NiCa₂N₂ (#139) / DFT (r2SCAN) / S_vib at 50 K: 4.5 J/(mol K) / S_vib at 100 K: 25.0 J/(mol K) / S_vib at 200 K: 72.0 J/(mol K) / S_vib at 298 K: 110.0 J/(mol K) / S_vib at 600 K: 187.5 J/(mol K) / S_vib at 1000 K: 249.0 J/(mol K)
B-type Sc2O3 (C2/m) / DFT (r2SCAN) / S_vib at 50 K: 2.5 J/(mol K) / S_vib at 100 K: 14.5 J/(mol K) / S_vib at 200 K: 49.5 J/(mol K) / S_vib at 298 K: 83.0 J/(mol K) / S_vib at 600 K: 158.0 J/(mol K) / S_vib at 1000 K: 218.5 J/(mol K); vs measured: Sc2O3 (Ia-3): standard entropy 77.11 J/(mol K) (298 K)
TbBS₃ (#33) / DFT (r2SCAN) / S_vib at 50 K: 13.5 J/(mol K) / S_vib at 100 K: 41.5 J/(mol K) / S_vib at 200 K: 92.0 J/(mol K) / S_vib at 298 K: 130.0 J/(mol K) / S_vib at 600 K: 207.5 J/(mol K) / S_vib at 1000 K: 268.5 J/(mol K)
alpha-NaFeO2-type HfSrN₂ (#166) / DFT (r2SCAN) / S_vib at 50 K: 7.6 J/(mol K) / S_vib at 100 K: 27.2 J/(mol K) / S_vib at 200 K: 65.2 J/(mol K) / S_vib at 298 K: 95.2 J/(mol K) / S_vib at 600 K: 158.0 J/(mol K) / S_vib at 1000 K: 207.2 J/(mol K)
TiSi2O6 (C2/c) / DFT (r2SCAN) / S_vib at 50 K: 4.5 J/(mol K) / S_vib at 100 K: 23.4 J/(mol K) / S_vib at 200 K: 73.8 J/(mol K) / S_vib at 298 K: 122.4 J/(mol K) / S_vib at 600 K: 240.3 J/(mol K) / S_vib at 1000 K: 344.7 J/(mol K)
GaIn₂F₅ (#15) / r2SCAN+rVV10 / S_vib at 50 K: 45.6 J/(mol K) / S_vib at 100 K: 104.0 J/(mol K) / S_vib at 200 K: 196.0 J/(mol K) / S_vib at 298 K: 263.2 J/(mol K) / S_vib at 600 K: 392.8 J/(mol K) / S_vib at 1000 K: 492.8 J/(mol K)
ZnNaHP₂O₇ (#2) / DFT (r2SCAN) / S_vib at 50 K: 14 J/(mol K) / S_vib at 100 K: 53 J/(mol K) / S_vib at 200 K: 132 J/(mol K) / S_vib at 298 K: 199 J/(mol K) / S_vib at 600 K: 352 J/(mol K) / S_vib at 1000 K: 487 J/(mol K)
CaCTeO₅ (#61) / DFT (r2SCAN) / S_vib at 50 K: 11.2 J/(mol K) / S_vib at 100 K: 42.4 J/(mol K) / S_vib at 200 K: 104.0 J/(mol K) / S_vib at 298 K: 154.4 J/(mol K) / S_vib at 600 K: 263.2 J/(mol K) / S_vib at 1000 K: 356.0 J/(mol K)
ScAgBa₂O₄ (#123) / DFT (r2SCAN) / S_vib at 50 K: 27.2 J/(mol K) / S_vib at 100 K: 80.0 J/(mol K) / S_vib at 200 K: 167.2 J/(mol K) / S_vib at 298 K: 231.2 J/(mol K) / S_vib at 600 K: 359.2 J/(mol K) / S_vib at 1000 K: 458.4 J/(mol K)
C54 Al₂Ru / DFT (r2SCAN) / S_vib at 50 K: 2.1 J/(mol K) / S_vib at 100 K: 12.9 J/(mol K) / S_vib at 200 K: 41.4 J/(mol K) / S_vib at 298 K: 65.1 J/(mol K) / S_vib at 600 K: 113.1 J/(mol K) / S_vib at 1000 K: 150.3 J/(mol K)
GaSrH₅ (#62) / DFT (r2SCAN) / S_vib at 50 K: 14.7 J/(mol K) / S_vib at 100 K: 39.9 J/(mol K) / S_vib at 200 K: 78.4 J/(mol K) / S_vib at 298 K: 109.9 J/(mol K) / S_vib at 600 K: 186.9 J/(mol K) / S_vib at 1000 K: 259.7 J/(mol K)
SnSr₂N₂ (#64) / DFT (r2SCAN) / S_vib at 50 K: 14.5 J/(mol K) / S_vib at 100 K: 48.0 J/(mol K) / S_vib at 200 K: 105.0 J/(mol K) / S_vib at 298 K: 146.5 J/(mol K) / S_vib at 600 K: 228.0 J/(mol K) / S_vib at 1000 K: 290.0 J/(mol K)
TaS₂ (#166) / r2SCAN+rVV10 / S_vib at 50 K: 8.1 J/(mol K) / S_vib at 100 K: 24.3 J/(mol K) / S_vib at 200 K: 56.7 J/(mol K) / S_vib at 298 K: 81.6 J/(mol K) / S_vib at 600 K: 130.5 J/(mol K) / S_vib at 1000 K: 168.0 J/(mol K); vs measured: TaS2 (hexagonal): standard entropy 75.3 J/(mol K) (298 K)
Al₅C₃N (#186) / DFT (r2SCAN) / S_vib at 50 K: 1.8 J/(mol K) / S_vib at 100 K: 13.5 J/(mol K) / S_vib at 200 K: 58.5 J/(mol K) / S_vib at 298 K: 108.0 J/(mol K) / S_vib at 600 K: 230.4 J/(mol K) / S_vib at 1000 K: 335.7 J/(mol K)
Ta₃TiO₆ (#148) / r2SCAN+U / S_vib at 50 K: 9 J/(mol K) / S_vib at 100 K: 40 J/(mol K) / S_vib at 200 K: 117 J/(mol K) / S_vib at 298 K: 186 J/(mol K) / S_vib at 600 K: 337 J/(mol K) / S_vib at 1000 K: 458 J/(mol K)
TlI₃O₉ (#148) / r2SCAN+rVV10 / S_vib at 50 K: 47 J/(mol K) / S_vib at 100 K: 117 J/(mol K) / S_vib at 200 K: 237 J/(mol K) / S_vib at 298 K: 330 J/(mol K) / S_vib at 600 K: 525 J/(mol K) / S_vib at 1000 K: 682 J/(mol K)
Bi₂Ca₂O₂S₃ (#12) / DFT (r2SCAN) / S_vib at 50 K: 34.2 J/(mol K) / S_vib at 100 K: 97.2 J/(mol K) / S_vib at 200 K: 205.2 J/(mol K) / S_vib at 298 K: 282.6 J/(mol K) / S_vib at 600 K: 430.2 J/(mol K) / S_vib at 1000 K: 543.6 J/(mol K)
Na2O2 (P-62m) / DFT (r2SCAN) / S_vib at 50 K: 3.2 J/(mol K) / S_vib at 100 K: 18.8 J/(mol K) / S_vib at 200 K: 58.0 J/(mol K) / S_vib at 298 K: 89.2 J/(mol K) / S_vib at 600 K: 152.0 J/(mol K) / S_vib at 1000 K: 201.2 J/(mol K); vs measured: standard entropy 95 J/(mol K) (hexagonal, 298 K)
Cd4TeSe3 (R3m) / r2SCAN+rVV10 / S_vib at 50 K: 76.8 J/(mol K) / S_vib at 100 K: 163.2 J/(mol K) / S_vib at 200 K: 282.4 J/(mol K) / S_vib at 298 K: 358.4 J/(mol K) / S_vib at 600 K: 495.2 J/(mol K) / S_vib at 1000 K: 596.8 J/(mol K)
MoZrScO₆ (#102) / r2SCAN+U / S_vib at 50 K: 8.1 J/(mol K) / S_vib at 100 K: 35.1 J/(mol K) / S_vib at 200 K: 103.5 J/(mol K) / S_vib at 298 K: 164.7 J/(mol K) / S_vib at 600 K: 299.7 J/(mol K) / S_vib at 1000 K: 408.6 J/(mol K)
GaAuHf (#216) / DFT (r2SCAN) / S_vib at 50 K: 12.9 J/(mol K) / S_vib at 100 K: 41.1 J/(mol K) / S_vib at 200 K: 84.3 J/(mol K) / S_vib at 298 K: 112.5 J/(mol K) / S_vib at 600 K: 163.8 J/(mol K) / S_vib at 1000 K: 201.6 J/(mol K)
ThAc₃Cs₃Se₈ (#166) / r2SCAN+rVV10 / S_vib at 50 K: 140 J/(mol K) / S_vib at 100 K: 322 J/(mol K) / S_vib at 200 K: 556 J/(mol K) / S_vib at 298 K: 700 J/(mol K) / S_vib at 600 K: 960 J/(mol K) / S_vib at 1000 K: 1150 J/(mol K)
CrVO4-type TiPO4 (Cmcm) / r2SCAN+U / S_vib at 50 K: 3.0 J/(mol K) / S_vib at 100 K: 15.6 J/(mol K) / S_vib at 200 K: 50.4 J/(mol K) / S_vib at 298 K: 84.0 J/(mol K) / S_vib at 600 K: 163.8 J/(mol K) / S_vib at 1000 K: 232.8 J/(mol K)
CaNiGe2O6 (C2/c) / r2SCAN+U / S_vib at 50 K: 9 J/(mol K) / S_vib at 100 K: 40 J/(mol K) / S_vib at 200 K: 117 J/(mol K) / S_vib at 298 K: 184 J/(mol K) / S_vib at 600 K: 330 J/(mol K) / S_vib at 1000 K: 451 J/(mol K)